First-principles data

Au₄Cs₃K (P4/mmm, No. 123) / r²SCAN+rVV10 / unit cell volume 277.4 Å³ / number of formula units Z 1 / volume per atom 34.68 Å³